Simulation summary

Q: What does DFT (PBEsol) give for a (11-20) surface slab of CaNiSi₂ (~8 Å thick, indexed on the ordered crystal's axes)?
A: The E_vac − EF is 4.01 eV.

Task: estimate the r2SCAN meta-GGA result for monoclinic Ti₄CoNiAl₅ [Pm] ((010)-plane biaxial strain: -2%).
Answer: length of lattice vector a 6.663 Å, b-axis lattice constant 3.019 Å, cell length c 8.193 Å, theoretical density 4.487 g/cm³, average nearest-neighbor distance 2.473 Å and distance from nickel to the closest atom in its first coordination shell 2.413 Å

Q: What does DFT-LDA give for tetragonal ordered Hf₀.₅Zr₂.₅Rh₂Cu [I4mm] ((110)-plane biaxial strain: +4.5%)?
A: The density of states within about 0.4 eV of the Fermi energy is 0.920 states/eV per atom.

Task: estimate the HSE06 hybrid DFT result for triclinic Bi₆Ti₃WO₁₈ [P1].
Answer: theoretical VBM–CBM gap 3.55 eV